Simulation summary

Q: What does r2SCAN+rVV10 give for triclinic C10H12Br4CoN2 (space group P-1)?
A: The distance to the next valence band of its spin is 0.00 eV and the distance to the valence top of the other spin is 0.62 eV.

Q: What does r²SCAN give for orthorhombic GaNiLa2Se5 (space group Cmc21)?
A: The distance to the next valence band of its spin is 0.01 eV.

Task: estimate the r2SCAN+U result for SrNiF4 (space group P21/c).
Answer: distance to the next valence band of its spin 0.00 eV

Q: What does r2SCAN+U+rVV10 give for monoclinic In2Mn3Br8 (space group C2/m)?
A: The distance to the next valence band of its spin is 0.01 eV.

Q: What does r²SCAN give for monoclinic NpYLi2S4 (space group P2/m)?
A: The distance to the next valence band of its spin is 0.01 eV.

Q: What does r2SCAN+U give for monoclinic CoTl2F4 (space group C2/m)?
A: The distance to the next valence band of its spin is 0.02 eV.

Q: What does r2SCAN+U give for cubic CrAcO3 (space group Pm-3m)?
A: The distance to the next valence band of its spin is 0.00 eV.

Q: What does r2SCAN+U give for monoclinic VMgF5 (space group P21/c)?
A: The distance to the next valence band of its spin is 0.00 eV.

Q: What does r2SCAN+U give for trigonal CoMg2Tl3F9 (space group P-3m1)?
A: The distance to the next valence band of its spin is 0.00 eV.

Q: What does r2SCAN+U give for triclinic FeNi2GeO6 (space group P1)?
A: The distance to the next valence band of its spin is 0.15 eV.

Task: estimate the r²SCAN result for hexagonal FeLa3SiS7 (space group P63).
Answer: distance to the next valence band of its spin 0.00 eV

Q: What does r2SCAN+U give for monoclinic RuNiLi4O6 (space group C2)?
A: The distance to the next valence band of its spin is 0.09 eV.

Task: estimate the r²SCAN result for monoclinic HfMnNa2S4 (space group P2/m).
Answer: distance to the next valence band of its spin 0.48 eV

Q: What does r2SCAN+rVV10 give for trigonal TcCuTlBr6 (space group P312)?
A: The distance to the next valence band of its spin is 0.01 eV.

Task: estimate the r2SCAN+U result for sarcopside Fe3P2O8.
Answer: distance to the next valence band of its spin 0.00 eV and distance to the valence top of the other spin 0.03 eV

Task: estimate the r²SCAN result for tetragonal Fe2Sr2OS2F2 (space group I4/mmm).
Answer: distance to the next valence band of its spin 0.17 eV

Q: What does r2SCAN+rVV10 give for rhombohedral UBi3Rb3S8 (space group R-3m)?
A: The distance to the next valence band of its spin is 0.01 eV.

Q: What does r2SCAN+rVV10 give for LiCaPuCl6 (space group P-31c)?
A: The distance to the next valence band of its spin is 0.00 eV and the distance to the valence top of the other spin is 2.30 eV.

Q: What does r²SCAN give for monoclinic GaMnCuS3 (space group Cm)?
A: The distance to the next valence band of its spin is 0.24 eV.

Q: What does r2SCAN+rVV10 give for K3CePu2S6 (space group C2/m)?
A: The distance to the next valence band of its spin is 0.49 eV and the distance to the valence top of the other spin is 2.19 eV.

Task: estimate the r²SCAN result for trigonal Os2KCs3O8 (space group P-3m1).
Answer: distance to the next valence band of its spin 0.00 eV

Task: estimate the r2SCAN+U result for doubly ordered perovskite WNiHoNaO6.
Answer: distance to the next valence band of its spin 0.00 eV

Task: estimate the r2SCAN+U result for Cr2Ti3Sn(PO4)6 (space group P1).
Answer: distance to the next valence band of its spin 0.47 eV and distance to the valence top of the other spin 0.10 eV

Task: estimate the r²SCAN result for triclinic Pu2Li6O7 (space group P-1).
Answer: distance to the next valence band of its spin 0.06 eV

Q: What does r2SCAN+U+rVV10 give for monoclinic (NH4)2Fe(SO4)2·6H2O (space group P21/c)?
A: The distance to the next valence band of its spin is 0.00 eV and the distance to the valence top of the other spin is 1.40 eV.

Task: estimate the r2SCAN+U result for rhombohedral Fe2SnP3O12 (space group R-3c).
Answer: distance to the next valence band of its spin 1.75 eV